Ni3Sn4:Pb (1 Pb_Sn per 12 Sn sites) by r2SCAN => reaction volume change ΔV/V0 (elements → compound) -12.2 %, enthalpy of formation -0.212 eV/atom, ΔE vs. competing phases 0.028 eV/atom